With r²SCAN, we obtain for Sc2Os5B4 (Pbam) a shear modulus of elasticity of 161 GPa, a Young's modulus E of 408 GPa, a Poisson's ratio (μ) of 0.27, a mass per unit volume of 13.9 g/cm^3, an incompressibility K of 294 GPa and an elastic anisotropy index Aᵁ of 0.06.
Calculations on Zr6O2N (Pnnm, #58) with r²SCAN yield a shear modulus of elasticity of 105 GPa and a Young's modulus E of 260 GPa.
With r²SCAN, we obtain for RhTi6S12 (C2/m, #12) a shear modulus of elasticity of 45.2 GPa, a Young's modulus E of 110 GPa, a Poisson's ratio (μ) of 0.22, a mass per unit volume of 3.71 g/cm^3, an incompressibility K of 62.4 GPa and an elastic anisotropy index Aᵁ of 0.56.
With r²SCAN, we obtain for Zr3Rh (Cmcm, #63) a shear modulus of elasticity of 32.8 GPa, a Young's modulus E of 89.4 GPa, a Poisson's ratio (μ) of 0.37, a mass per unit volume of 7.49 g/cm^3, an incompressibility K of 110 GPa and an elastic anisotropy index Aᵁ of 0.61. In the lab, Zr3Rh (amorphous) shows a density of 7.5 g/cm³ (melt-spun metallic glass, nominal composition).
With r²SCAN, we obtain for SrRh3 (R-3m) a shear modulus of elasticity of 38.6 GPa, a Young's modulus E of 105 GPa, a Poisson's ratio (μ) of 0.36, a mass per unit volume of 9.01 g/cm^3, an incompressibility K of 127 GPa and an elastic anisotropy index Aᵁ of 1.9.
With r2SCAN+rVV10, we obtain for Ba2Ca2BiSbO (I4mm, #107) a shear modulus of elasticity of 28.5 GPa, a Young's modulus E of 70.3 GPa, a Poisson's ratio (μ) of 0.23, a mass per unit volume of 5.46 g/cm^3, an incompressibility K of 43.5 GPa and an elastic anisotropy index Aᵁ of 0.72.
With r²SCAN, we obtain for Li2EuGeS4 (I-42m, #121) a shear modulus of elasticity of 26.6 GPa, a Young's modulus E of 66.7 GPa, a Poisson's ratio (μ) of 0.25, a mass per unit volume of 3.70 g/cm^3, an incompressibility K of 44.4 GPa and an elastic anisotropy index Aᵁ of 0.27. Measurements on it find a density of 3.694 g/cm³ (tetragonal, 173 K, calculated from X-ray cell).
With r²SCAN, we obtain for Ca2PtZn6 (P-3m1) a shear modulus of elasticity of 19.5 GPa, a Young's modulus E of 53.9 GPa, a Poisson's ratio (μ) of 0.38, a mass per unit volume of 6.89 g/cm^3, an incompressibility K of 74.7 GPa and an elastic anisotropy index Aᵁ of 7.8.
With r2SCAN+U, we obtain for Ca2BiMnO6 (Cmc21, #36) a shear modulus of elasticity of 32.8 GPa, a Young's modulus E of 85.4 GPa, a Poisson's ratio (μ) of 0.30, a mass per unit volume of 5.04 g/cm^3, an incompressibility K of 67.0 GPa and an elastic anisotropy index Aᵁ of 1.3.
Calculations on SrCaZnSi3 (Fmmm, #69) with r²SCAN yield a shear modulus of elasticity of 47.2 GPa, a Young's modulus E of 114 GPa, a Poisson's ratio (μ) of 0.21, a mass per unit volume of 3.49 g/cm^3, an incompressibility K of 61.3 GPa and an elastic anisotropy index Aᵁ of 0.31.
With r²SCAN, we obtain for Mn2Si (P4/nmm, #129) a shear modulus of elasticity of 95 GPa and a Young's modulus E of 235 GPa.
Calculations on C17H13AgClN3O4S (P-1, #2) with r2SCAN+rVV10 yield a shear modulus of elasticity of 9.3 GPa, a Young's modulus E of 24.7 GPa, a Poisson's ratio (μ) of 0.32, a mass per unit volume of 2.06 g/cm^3, an incompressibility K of 17.6 GPa and an elastic anisotropy index Aᵁ of 9.3.
Calculations on Ta2CoB3 (P6/mmm, #191) with r²SCAN yield a shear modulus of elasticity of 186 GPa and a Young's modulus E of 463 GPa.
Calculations on VRh6Ir (P4/mmm) with r²SCAN yield a shear modulus of elasticity of 163 GPa, a Young's modulus E of 413 GPa, a Poisson's ratio (μ) of 0.26, a mass per unit volume of 13.1 g/cm^3, an incompressibility K of 292 GPa and an elastic anisotropy index Aᵁ of 0.29.
Calculations on HfMnFe (Imma, #74) with r²SCAN yield a shear modulus of elasticity of 83.4 GPa, a Young's modulus E of 206 GPa, a Poisson's ratio (μ) of 0.23, a mass per unit volume of 11 g/cm^3, an incompressibility K of 127 GPa and an elastic anisotropy index Aᵁ of 0.18.
Calculations on TmCuS2 (Pnma, #62) with r²SCAN yield a shear modulus of elasticity of 36.3 GPa, a Young's modulus E of 94.9 GPa, a Poisson's ratio (μ) of 0.31, a mass per unit volume of 6.17 g/cm^3, an incompressibility K of 81.1 GPa and an elastic anisotropy index Aᵁ of 0.25.
With r²SCAN, we obtain for NiIr2Cu (P4mm, #99) a shear modulus of elasticity of 127 GPa, a Young's modulus E of 325 GPa, a Poisson's ratio (μ) of 0.28, a mass per unit volume of 16.6 g/cm^3, an incompressibility K of 239 GPa and an elastic anisotropy index Aᵁ of 1.1.
With r2SCAN+rVV10, we obtain for ZnIn2SnAs4 (I-42m, #121) a shear modulus of elasticity of 31.6 GPa, a Young's modulus E of 81.0 GPa, a Poisson's ratio (μ) of 0.28, a mass per unit volume of 5.58 g/cm^3, an incompressibility K of 62.1 GPa and an elastic anisotropy index Aᵁ of 0.66.
Calculations on PdPt5P (P4/mmm, #123) with r²SCAN yield a shear modulus of elasticity of 51.5 GPa, a Young's modulus E of 144 GPa, a Poisson's ratio (μ) of 0.40, a mass per unit volume of 17.3 g/cm^3, an incompressibility K of 237 GPa and an elastic anisotropy index Aᵁ of 2.9.
With r²SCAN, we obtain for Pt5InSn (P4/mmm) a shear modulus of elasticity of 63.6 GPa, a Young's modulus E of 172 GPa, a Poisson's ratio (μ) of 0.35, a mass per unit volume of 16.4 g/cm^3, an incompressibility K of 191 GPa and an elastic anisotropy index Aᵁ of 0.62.
With r²SCAN, we obtain for Mg2NbN3 (C2/c, #15) a shear modulus of elasticity of 76.2 GPa, a Young's modulus E of 197 GPa, a Poisson's ratio (μ) of 0.29, a mass per unit volume of 4.14 g/cm^3, an incompressibility K of 155 GPa and an elastic anisotropy index Aᵁ of 1.6.
Calculations on Gd3RuO7 (Cmcm) with r²SCAN yield a shear modulus of elasticity of 81.6 GPa, a Young's modulus E of 207 GPa, a Poisson's ratio (μ) of 0.27, a mass per unit volume of 7.90 g/cm^3, an incompressibility K of 143 GPa and an elastic anisotropy index Aᵁ of 0.30.
With r²SCAN, we obtain for Rh5GeB2 (Immm, #71) a shear modulus of elasticity of 72.2 GPa, a Young's modulus E of 196 GPa, a Poisson's ratio (μ) of 0.36, a mass per unit volume of 10.2 g/cm^3, an incompressibility K of 231 GPa and an elastic anisotropy index Aᵁ of 2.7.
Calculations on Zr2Se2S (C2/m, #12) with r²SCAN yield a shear modulus of elasticity of 43.9 GPa, a Young's modulus E of 111 GPa, a Poisson's ratio (μ) of 0.26, a mass per unit volume of 5.56 g/cm^3, an incompressibility K of 77.3 GPa and an elastic anisotropy index Aᵁ of 0.83.
With r2SCAN+U, we obtain for LaCo3Cr4O12 (Im-3, #204) a shear modulus of elasticity of 107 GPa, a Young's modulus E of 276 GPa, a Poisson's ratio (μ) of 0.29, a mass per unit volume of 5.99 g/cm^3, an incompressibility K of 221 GPa and an elastic anisotropy index Aᵁ of 0.22.
Calculations on Fe3Co2Al3 (R3m) with r²SCAN yield a shear modulus of elasticity of 84.4 GPa, a Young's modulus E of 216 GPa, a Poisson's ratio (μ) of 0.28, a mass per unit volume of 6.58 g/cm^3, an incompressibility K of 164 GPa and an elastic anisotropy index Aᵁ of 2.8.
Calculations on Ti6GaC (R-3) with GGA-PBEsol yield a shear modulus of elasticity of 56 GPa and a Young's modulus E of 147 GPa.
With r²SCAN, we obtain for Sc2Pd6B (R-3m) a shear modulus of elasticity of 37.6 GPa, a Young's modulus E of 105 GPa, a Poisson's ratio (μ) of 0.39, a mass per unit volume of 9.11 g/cm^3, an incompressibility K of 166 GPa and an elastic anisotropy index Aᵁ of 1.8.
Calculations on Li2SiF6 (P321, #150) with r2SCAN+rVV10 yield a shear modulus of elasticity of 34 GPa and a Young's modulus E of 85 GPa.
With GGA-PBEsol, we obtain for Zr7C6 (R-3) a shear modulus of elasticity of 153 GPa and a Young's modulus E of 366 GPa.
With r²SCAN, we obtain for MgHfTi (P4/nmm, #129) a shear modulus of elasticity of 39.4 GPa, a Young's modulus E of 98.7 GPa, a Poisson's ratio (μ) of 0.25, a mass per unit volume of 6.70 g/cm^3, an incompressibility K of 66.1 GPa and an elastic anisotropy index Aᵁ of 3.6.
Calculations on Tb3Ru2Ge3 (Cmcm) with r²SCAN yield a shear modulus of elasticity of 58.8 GPa, a Young's modulus E of 149 GPa, a Poisson's ratio (μ) of 0.27, a mass per unit volume of 9.24 g/cm^3, an incompressibility K of 107 GPa and an elastic anisotropy index Aᵁ of 0.21.